{"compound": "Cs₂NiH₄", "space_group": "I4/mmm", "method": "HSE06", "calculated bandgap energy [eV]": 2.7}
{"compound": "Fe₄Pd₁₅Ag", "space_group": "P4/mmm", "method": "r2SCAN", "calculated bandgap energy [eV]": 0.0}
{"compound": "nickel monoxide (NiO)", "space_group": "I4/m", "system": "on the lattice of ZnO", "method": "BLYP", "calculated bandgap energy [eV]": 0.0, "measured": "unstrained NiO (phase not stated): band gap = 3.7 eV (from high-temperature measurements, conductivity and photoconductivity)"}
{"compound": "PdHfO₄", "space_group": "Pca2₁", "method": "r2SCAN", "calculated bandgap energy [eV]": 1.1}